Simulation summary

Compound, Space group, Method, Volume [Å³ per atom]
Hf2CN, P6_3/mmc, r²SCAN, 12.3
TiSn3O8, C222, SCAN+rVV10, 13.1
La3MgGaSe7, P6_3, r2SCAN+rVV10, 25.8
Li4S3OH4, Pm, PBE0, 13.4
LiAgC2, P-6m2, optPBE-vdW, 16.8
Ag2In5, I4/mmm, r²SCAN, 23.3
Ni7O8, Fm-3m, r2SCAN+U, 9.5
Ca2CrNbO6, P2_1/c, r2SCAN+U, 11.5